Task: estimate the r2SCAN result for lanthanum fluoride molybdate [C2/m, monoclinic].
Answer: electron density of states mass 1.6 m_e, effective density of conduction states at 300 K 5.1e+19 per cm³, distance to the next conduction band 0.25 eV, hole mass 23 m_e, hole density of states mass 16 m_e and effective density of valence states at 300 K 1.6e+21 per cm³

Task: estimate the r²SCAN+rVV10 result for Ba₄Te₃F₂ [C2/m, monoclinic].
Answer: electron density of states mass 0.57 m_e, effective density of conduction states at 300 K 1.1e+19 per cm³, distance to the next conduction band 0.91 eV, hole mass 0.92 m_e, hole density of states mass 2.5 m_e and effective density of valence states at 300 K 1e+20 per cm³